Simulation summary

Within the study of adsorption in HSE06 (starting from r2SCAN's structures), the (0001) surface of Ni2SnTe2 (P63/mmc) is found to have an adsorption energy of COOH by HSE06 of 0.21 eV, an adsorption energy of HCOO by HSE06 of 0.31 eV and an adsorption energy of COOH less that of HCOO by HSE06 of -0.10 eV.